Calculated properties

Compound, Space group, Theory, Result
Zn2Cu9Si2, I-43m, DFT (r2SCAN), volume of the unit cell 624.0 Å³; number of atoms in the cell 52
Ga2Y3Mg, P4/mmm, DFT-PBEsol, cell volume (6 atoms) 140.0 Å³; volume per atom 23.33 Å³
Ta3Ti, Fm-3m, DFT (r2SCAN), unit cell volume 285.8 Å³; number of atoms in the cell 16
Zn5Rh6B, Immm, MACE-MPA-0 (machine-learned potential), volume of the conventional unit cell (24 atoms) 316.9 Å³; volume per atom 13.20 Å³
CrBa2N3, Cmce, DFT (r2SCAN), unit cell volume (Z = 8) 862.6 Å³
Mn2LaBaO6, P4/mmm, DFT (r2SCAN), unit-cell volume 118.7 Å³; number of atoms in the cell 10; volume per atom 11.87 Å³
MnNi6AlH, P4mm, DFT (r2SCAN), unit-cell volume (Z = 1) 90.81 Å³
ThBe2Ge2, I4/mmm, DFT (r2SCAN), volume of the unit cell 166.4 Å³; number of formula units Z 2; volume per atom 16.64 Å³
AlWN2, Cm, DFT-PBE, volume of the unit cell (24 atoms) 231.4 Å³; volume per atom 9.642 Å³
Cu3LiK2F12, C2, DFT (r2SCAN), unit cell volume 501.5 Å³; number of atoms in the cell 36
In3V3N8, Pm, PET-OMAD-S (machine-learned potential), conventional cell volume 202.8 Å³; number of formula units Z 1
KLaO2, P63/mmc, optPBE-vdW, cell volume (8 atoms) 151.9 Å³
NiPdPtFe9, Amm2, EAM (force field), cell volume V (Z = 2) 289.4 Å³
CsCl-type RhAl, -, DFT-PBE, cell volume V (Z = 1) 27.06 Å³; volume per atom 13.53 Å³
GaWHf, Imma, hybrid DFT (HSE06), conventional cell volume (Z = 4) 209.2 Å³
NiZr2As2, P63/mmc, MS-PBEl, unit-cell volume 174.0 Å³; number of atoms in the cell 10
Bi2MgF12, P-1, PET-MAD-S 1.6+D3(BJ) (machine-learned potential), unit cell volume (Z = 1) 202.8 Å³; volume per atom 13.52 Å³
AlCo, P213, DFT-PBEsol, cell volume (Z = 4) 93.89 Å³; volume per atom 11.74 Å³
MnCoF4, P2/m, r2SCAN+U, unit cell volume 147.1 Å³; number of formula units Z 2
C15 ZrZn2, Fd-3m, r2SCAN+D4, conventional cell volume 394.6 Å³; number of formula units Z 8
SnAl2BaO6, R32, rigid-ion Morse (force field), unit-cell volume (hexagonal axes) 331.8 Å³; number of formula units Z 3; volume per atom 11.06 Å³
AuLuGe, P63mc, DFT (r2SCAN), unit cell volume (6 atoms) 119.6 Å³
MgCa2TeS2, Immm, r2SCAN+D3(BJ), unit cell volume 283.8 Å³; number of atoms in the cell 12
Zn5Hg2Te7, I-4m2, MACE-MPA-0+D3(BJ) (machine-learned potential), cell volume (28 atoms) 850.6 Å³